## Zr4HfScGe4 in P4/m
r²SCAN results
Hf NQCC (absolute value): 26.1 MHz
highest Hf NQR frequency: 5.59 MHz
zirconium electric field gradient (Vzz): 2.15 ×10²¹ V/m²
asymmetry parameter of the electric field gradient at Zr: 0.51
Zr NQCC (absolute value): 9.16 MHz
highest Zr NQR frequency: 2.63 MHz

## TaLaSi3 in P6_3/mmc
r²SCAN results
colour parameter L*: 76
a* value: -1
CIELAB yellow-blue coordinate b*: 1
chroma in the CIE L*a*b* colour space: 2

## GaZnIrTi(110) surface in F-43m, d_slab = 12.9 Å
MS-PBEl results
E_vac − EF: 4.4 eV

## Ni2ZrSi2 in I4/mmm
LAK results
remark: doubtful: it includes the strain energy of another functional's geometry
heat of formation: -0.7 eV/atom

## AlCo6Ge(001) surface in P4/mmm
r²SCAN results
surface energy: 2.3 J m⁻²

## In3Al2As2Sb3 in Cm, +2% biaxial strain in the (001) plane
HSEsol results
theoretical bandgap energy: 0.6 eV

## GaGe3C3N in Pm, keeping the GaSi3C3N lattice
GGA-PBEsol results
static εr: 10

## MnF3 in Pbam
r2SCAN+U results
hole effective mass along the c axis: 1.4 m0
mh* (∥ a): 2.3 m0
m*h,b: 2.3 m0

## beta-TaLi3O4, substitutional manganese on the lithium site (Mn_Li), crystallographic site 8f, atomic coordinates (0.18, 0.38, 0.36)
r2SCAN with HSE06 band edges results
unpaired electron number in the q = -4 state: 2

## a-Al0.56Si0.26Hf0.18O0.69N0.69
r2SCAN+rVV10 results
remark: a learned potential made the glass
minimum thermal conductivity at 300 K (Cahill-Pohl model): 1.3 W/mK
Cahill minimum lattice thermal conductivity κ_min at high temperature: 1.6 W/mK
longitudinal wave velocity: 7.01 km s⁻¹
transverse sound speed cT: 3.90 km s⁻¹

## VO2 in Pnma
r2SCAN+U results
average atomic basin volume of vanadium from Bader analysis: 7.0 Å^3
average atomic basin volume of oxygen from Bader analysis: 12.9 Å^3

## Sr3Ca6Mg in P21/m
r²SCAN results
strontium 4d density of states at the Fermi energy per eV per strontium atom: 1.21
calcium 3d density of states at the Fermi energy per eV per calcium atom: 0.81

## WMoAl2 in Pm
GGA-PBEsol results
remark: without LO-TO splitting
maximum zone-center phonon frequency (no LO-TO splitting): 384 cm⁻¹

## Ir2Sr3Ge4 in C2/m
r²SCAN results
C11: 88.9 GPa
C12: 54.1 GPa
C13: 35.8 GPa
C22: 126 GPa
C23: 28.5 GPa
C33: 152 GPa

## Al3Ni4Nb in R-3m
r²SCAN results
compression modulus: 184 GPa

## Y3Pd4Zn7 in C2/m
r²SCAN results
colour parameter L*: 84
a* value: -1
CIELAB yellow-blue coordinate b*: 9
chroma in the CIE L*a*b* colour space: 9

## RuMnCr2 in P4mm
r²SCAN results
ε2^inter(0.5 eV): 46
ε2^inter(0.75 eV): 44
ε2^inter(1 eV): 34
ε2^inter(1.25 eV): 28
ε2^inter(1.5 eV): 29
ε2^inter(2 eV): 26

## V(100) (Im-3m)/Ni3S2(10-11) (R32) interface
r2SCAN+rVV10 results
work of separation (WoS): 3.91 J m⁻²
smallest cross-interface atomic separation: 2.23 Å
Φ(film) − Φ(substrate): -0.879 eV

## VNb8 in I4/mmm
vdW-DF3-opt2 results
density of states within about 0.4 eV of the Fermi energy: 1.447 states/eV per atom

## Rb2PbI2F2 in I4/mmm
r2SCAN+rVV10 results
density of states effective mass for electrons: 1.3 m0
electron effective density of states (Nc) at 300 K: 3.5e+19 cm⁻³
energy distance from the lowest conduction band to the next: 0.00 eV
hole effective mass mp*: 1.9 m0
valence-band density-of-states effective mass: 3.0 m0
valence-band effective DOS at 300 K: 1.3e+20 cm⁻³

## CdMgO2 in R3m
r²SCAN results
ratio of bulk modulus to shear modulus: 3.71
longitudinal sound velocity vL: 5.48 km s⁻¹
transverse acoustic velocity: 2.44 km s⁻¹
average sound velocity: 2.76 km s⁻¹
TD: 341 K
minimum lattice thermal conductivity κ_min: 1.0 W/mK

## La6FeSn2 in P-62m
r²SCAN results
ħω_p: 1.64 eV
rms Fermi velocity ⟨v_F²⟩^(1/2): 2.33 ×10⁵ m/s
λ × ρ0: 46.6 ×10⁻¹⁶ Ω m²
lowest free-carrier plasma energy: 1.16 eV
maximum Drude plasma frequency: 2.32 eV
ρλ product along the best axis: 26.0 ×10⁻¹⁶ Ω m²

## GexZn1−xSe (x = 0.938) in Pnma, random alloy
HSE results
theoretical energy gap including spin-orbit interaction: 1.50 eV

## NpCe3Ca2N6 in C2/m
r²SCAN results
saturation magnetization: 0.30 T
spin polarization at EF: 87 %

## Rh2Mg5Y in Immm
r²SCAN results
width of the hyperbolic frequency range: 0.00 eV
mean imaginary dielectric constant ε₂ due to interband transitions at wavelengths of 800 to 2500 nm: 46

## C8H10K2N2Zn in C2/c, (010) surface, ending in 2 H over half a plane of H and 2 C
r2SCAN+rVV10 results
outward displacement of the outermost H atoms relative to the slab centre: 0.05 Å

## NaUF6 in Fm-3m
r2SCAN+U results
mean Bader effective charge QB of Na: 0.92 e
mean Bader effective charge QB of U: 3.18 e
mean Bader effective charge QB of F: -0.68 e

## Pd5Mn24 in C2
r²SCAN results
volume per atom: 14 Å³ per atom

## PtCr4Mo in F-43m
r²SCAN results
fractional change in magnetic moment per fractional change in volume: 17.2
hydrostatic bulk modulus: 182 GPa

## KBrF5 in C2/c
r²SCAN results
heat of formation: -1.5 eV/atom

## GaZr3N in Cmcm
WC results
density of states within about 0.4 eV of the Fermi energy: 0.612 states/eV per atom

## Sc2Na2S3Te in C2, keeping the Na2Al2S3Te lattice
GGA-PBEsol results
remark: without LO-TO splitting
maximum zone-center phonon frequency (no LO-TO splitting): 392 cm⁻¹